According to r2SCAN+U, GdV(PO4)2 (C2, No. 5) (at T = 300 K) has a frequency below which heat is carried (50%) of 62 cm-1 and a frequency below which heat is carried (90%) of 307 cm-1.
At the r2SCAN+U level, Mg2NiO3 (Immm) (at 300 K) shows a frequency below which heat is carried (50%) of 85 cm-1 and a frequency below which heat is carried (90%) of 316 cm-1.
According to r2SCAN+rVV10, K3LuSb2 (Ibam) (at 300 K) has a frequency below which heat is carried (50%) of 23 cm-1 and a frequency below which heat is carried (90%) of 80 cm-1.
At the DFT (r2SCAN) level, Ca3V2O3S4 (P6_3, No. 173) (at T = 300 K) shows a frequency below which heat is carried (50%) of 44 cm-1 and a frequency below which heat is carried (90%) of 170 cm-1.
At the r2SCAN+U level, SrCo4O8 (C2/m, No. 12) (at T = 600 K) shows a frequency below which heat is carried (50%) of 180 cm-1 and a frequency below which heat is carried (90%) of 358 cm-1.
At the r2SCAN+rVV10 level, Si2Te (Cmcm, No. 63) (at T = 600 K) shows a frequency below which heat is carried (50%) of 73 cm-1 and a frequency below which heat is carried (90%) of 208 cm-1.
According to DFT (r2SCAN), YBiO3 (Pnma) (at 300 K) has a frequency below which heat is carried (50%) of 49 cm-1 and a frequency below which heat is carried (90%) of 178 cm-1.
At the DFT (r2SCAN) level, CuF3 (R-3c, No. 167) (at T = 300 K) shows a frequency below which heat is carried (50%) of 90 cm-1 and a frequency below which heat is carried (90%) of 236 cm-1.
According to r2SCAN+rVV10, Y2TeSe2 (Immm, No. 71) (at T = 300 K) has a frequency below which heat is carried (50%) of 56 cm-1 and a frequency below which heat is carried (90%) of 131 cm-1.
At the r2SCAN+U level, BaMn(SO4)2 (R-3, No. 148) (at T = 600 K) shows a frequency below which heat is carried (50%) of 52 cm-1 and a frequency below which heat is carried (90%) of 158 cm-1.
At the r2SCAN+U level, FeAlO(PO4) (P2_1/c, No. 14) (at T = 300 K) shows a frequency below which heat is carried (50%) of 58 cm-1 and a frequency below which heat is carried (90%) of 173 cm-1.
According to DFT (r2SCAN), GaSnAsO6 (P-31c, No. 163) (at T = 600 K) has a frequency below which heat is carried (50%) of 87 cm-1 and a frequency below which heat is carried (90%) of 235 cm-1.
According to DFT (r2SCAN), Zn3BeSe4 (P-43m, No. 215) (at T = 300 K) has a frequency below which heat is carried (50%) of 54 cm-1 and a frequency below which heat is carried (90%) of 96 cm-1.
According to r2SCAN+rVV10, TaOBr2Cl (C2/m, No. 12) (at T = 600 K) has a frequency below which heat is carried (50%) of 132 cm-1 and a frequency below which heat is carried (90%) of 729 cm-1.
At the DFT (r2SCAN) level, LaSiF7 (P21/c) (at 300 K) shows a frequency below which heat is carried (50%) of 44 cm-1 and a frequency below which heat is carried (90%) of 251 cm-1.
At the DFT (r2SCAN) level, CuPtRhS4 (Imma, No. 74) (at T = 600 K) shows a frequency below which heat is carried (50%) of 53 cm-1 and a frequency below which heat is carried (90%) of 98 cm-1.